Simulation summary

β-MoTe$_2$ (001) deposited on cubic SrS (100) by r2SCAN+rVV10 (remark: this method failed a lab check: work of separation) => work per unit area to separate the interface into two free surfaces 0.335 J/m2
Imm2 Cu2SnTe3(010) on Fm-3m ZrN(100) by r2SCAN+rVV10 => work per unit area to separate the interface into two free surfaces 1.03 J/m2, minimum atom–atom distance between film and substrate 2.91 angstrom, contact potential difference Φ(Cu$_2$SnTe$_3$) − Φ(ZrN) 2.36 eV
Fm-3m PtSn2(110) on I-42m Zr3GeO8(101) by r2SCAN+rVV10 (remark: this method failed a lab check: work of separation) => work per unit area to separate the interface into two free surfaces 0.794 J/m2
cubic CuCl (110) deposited on brownmillerite-type Ca$_2$Al$_2$O$_5$ (010) by r2SCAN+rVV10 => work per unit area to separate the interface into two free surfaces 1.08 J/m2, minimum atom–atom distance between film and substrate 1.85 angstrom, interface dipole potential step ΔV 0.755 eV
orthorhombic Co$_2$Si (101) deposited on antifluorite K$_2$Te (110), coincidence cell 2 by r2SCAN+rVV10 (remark: this method failed a lab check: work of separation) => work per unit area to separate the interface into two free surfaces 1.09 J/m2
MAX-phase Ti$_2$GaN (0001) deposited on hexagonal CaIn$_2$P$_2$ (0001) by r2SCAN+rVV10 (remark: this method failed a lab check: work of separation) => work per unit area to separate the interface into two free surfaces 2.73 J/m2
I41/amd Sn(100) on R-3m Bi4Se3(0001) by r2SCAN+rVV10 => work per unit area to separate the interface into two free surfaces 0.535 J/m2, minimum atom–atom distance between film and substrate 3.25 angstrom, contact potential difference Φ(Sn) − Φ(Bi$_4$Se$_3$) -0.256 eV
interface between Fe (110) and rutile-structured MgF$_2$ (101) by r2SCAN+rVV10 (remark: this method failed a lab check: a work of adhesion's change between two substrates) => reversible work per unit area to separate the interface into two free surfaces 0.790 J/m2, interfacial work of adhesion (bounded above by 2γ of the metal) 0.790 J/m2, Young contact angle θ$_Y$ 136 °
orthorhombic Mg$_2$SiO$_4$ (101) deposited on cubic BaSnO$_3$ (100) by r2SCAN+rVV10 => work per unit area to separate the interface into two free surfaces 2.26 J/m2, minimum atom–atom distance between film and substrate 1.98 angstrom, interface dipole potential step ΔV -0.972 eV
tetragonal InGaSb$_2$ (100) [zincblende (110)] deposited on hexagonal InGaO$_3$ (10-12) by r2SCAN+rVV10 => work per unit area to separate the interface into two free surfaces 0.94 J/m2, minimum atom–atom distance between film and substrate 1.88 angstrom, interface dipole potential step ΔV -1.06 eV
hexagonal MoSe$_2$ (0001) deposited on tetragonal Cu$_2$HgSiTe$_4$ (110) by r2SCAN+rVV10 => work per unit area to separate the interface into two free surfaces 0.23 J/m2, minimum atom–atom distance between film and substrate 2.45 angstrom, interface dipole potential step ΔV -0.45 eV
Fm-3m LaMg3(110) on Fm-3m CaF2(110) by r2SCAN+rVV10 (remark: this method failed a lab check: work of separation) => work per unit area to separate the interface into two free surfaces 0.69 J/m2